{"formula": "Cr3Si-type AlMo₃", "xc": "r²SCAN", "formation energy [eV/atom]": -0.26}
{"formula": "MoB3", "sg": "R-3m", "xc": "r²SCAN", "resistivity at 300 K (a) [μΩ cm]": 19, "resistivity at 300 K (c) [μΩ cm]": 19}